| compound | symmetry | case | functional | remark | result | lab value |
|---|---|---|---|---|---|---|
| glassy 51ZnO–30SiO2–19WO3 (mol%) | - | - | r2SCAN+rVV10 | a learned potential made the glass | k_min(300 K) in the Cahill-Pohl model 0.76 W/(m K); high-temperature k_min from the Cahill model 0.82 W/(m K); longitudinal wave velocity 4.03 km s⁻¹; S-wave velocity 2.15 km s⁻¹ | - |
| C10H11N3O2 | P-1, #2 | - | r2SCAN+rVV10 | - | enthalpy of formation -0.03 eV per atom | - |
| L12 VPd3 | - | - | HISS | not the ground state; doubtful | magnetic moment 0.79 μ_B/atom | - |
| orthorhombic KAs(010) covered by fcc gold(111), lattice match 2 | - | - | r2SCAN+rVV10 | this method failed a lab check: work of separation | work of separation per unit area 0.676 J/m² | - |
| Pnnm InS(100) on P63/mmc InSe(0001) | - | - | r2SCAN+rVV10 with HSE06 band edges | - | valence band offset ΔEv (positive if lower in InSe) -1.65 eV; conduction band offset ΔEc (positive if lower in InSe) -0.885 eV | - |
| KLiPbO2 | C2/m | - | r2SCAN+rVV10 | - | energy above hull (E_hull) 27 meV/atom; cohesive energy per atom 3.86 eV per atom; mass density 5.47 g/cm³; ΔHf (incl. SOC) -1.553 eV per atom | - |
| La2ZnIn3 | Cm | - | r²SCAN | - | In 5s PDOS per atom integrated over occupied states 1.1; EF-referenced center of mass of the occupied In 5s partial DOS -5.95 eV; In 5p PDOS per atom integrated over occupied states 2.2; EF-referenced center of mass of the occupied In 5p partial DOS -2.36 eV | - |
| MnRh3Sb4 | P21/m, #11 | - | r2SCAN+rVV10 | - | highest magnetic moment on any atom 4.08 Bohr magnetons; saturation magnetic polarisation Js 0.00 T; magnitude of the spin polarization at the Fermi level 0.00 %; energy of the lowest non-ferromagnetic order relative to the ferromagnetic state -41 meV per magnetic atom | - |
| β-Ni2P2O7 | - | - | r2SCAN+U | - | energy above hull (E_hull) 10 meV/atom; mass density 4.18 g/cm³ | density 4.1698 g/cm³ (β, single crystal, 853 K, X-ray density, high-temperature Weissenberg X-ray) |
| Ac4Se3SCl4 | P-43m | - | GGA-PBEsol | - | average electron effective mass 0.62 m₀ | - |
| Zr4S7Se | Cm | sheet, 1 layer | HSE06+D3 | - | theoretical bandgap 1.82 eV | - |
| ZrCoGe | P4/nmm, #129 | - | GGA-PBEsol | - | enthalpy of formation -0.76 eV per atom | - |
| Sr3RuO6 | P1, #1 | - | r²SCAN | - | magnetic moment 0.07 μ_B/atom | - |
| YIr2GaSi | P4/nmm, #129 | (100) surface plane, 10.2 Å thin film | LDA | doubtful: it includes the strain energy of another functional's geometry | γ_surf 1.96 J/m² | - |
| ZnInAlTeSe3 | P1, #1 | - | r2SCAN+rVV10 | - | C11 60.0 GPa; C12 36.4 GPa; C13 30.2 GPa; C22 58.2 GPa; C23 29.9 GPa; C33 58.8 GPa | - |
| CuMgF4 | I4/mcm, #140 | - | HSE06 | - | theoretical smallest direct gap 5.42 eV | - |
| Cd2SrBr6 | P-62m, #189 | - | LAK | - | average electron effective mass 0.25 m₀ | - |
| SrGa2Si2O8 | P21/c, #14 | Sr monovacancy | r2SCAN with HSE06 band edges | further charges may be stable | (-/2-) defect level above the top of the valence band 2.43 eV; (-/2-) defect level below the bottom of the conduction band 3.53 eV | - |
| MgB2C2 | Cmce, #64 | electrons | r2SCAN with spin–orbit coupling | The undoped crystal's own electrons and holes change the coefficient by 10 μV/K or more up to 10¹⁸ per cm³ at 900 K, and the second set's often at heavier doping and lower temperature too. Those values hang on the gap, and on giving electrons and holes the same relaxation time. r2SCAN usually makes a gap too narrow. HSE06 gives these bands a gap of 1.85 eV | S at carrier concentration 1e+18 cm⁻³ and T = 900 K -719 uV/K; S at carrier concentration 1e+19 cm⁻³ and T = 900 K -535 uV/K; S at carrier concentration 1e+20 cm⁻³ and T = 900 K -341 uV/K; S at carrier concentration 1e+21 cm⁻³ and T = 900 K -165 uV/K | - |
| Mg(O2)F2 | C2/m | - | r2SCAN+rVV10 | - | hole effective mass along a 3.4 m₀; mh* along b 10 m₀ | - |
| LiGaSeS | Cc, #9 | - | r²SCAN | - | mean Bader charge on lithium atoms 0.88 e; mean Bader charge on gallium atoms 1.23 e; mean Bader charge on selenium atoms -0.99 e; mean Bader charge on sulfur atoms -1.12 e | - |
| B2 RbI | - | - | r2SCAN+rVV10 | - | nearest-neighbour bond length d(Rb–I) 3.78 angstrom | - |
| Cu(HSO4)2 | P21/c, #14 | (011) surface plane | GGA-PBEsol | - | valence band maximum below the vacuum level 7.89 eV | - |
| Y4Pd2Ag | R-3m, #166 | - | r²SCAN | - | volume-specific absorption cross-section σ_abs/V of a small sphere in H₂O (400–700 nm) 34 μm²/μm³; volume-specific absorption cross-section σ_abs/V of a small sphere in H₂O (700–1350 nm) 7.0 μm²/μm³ | - |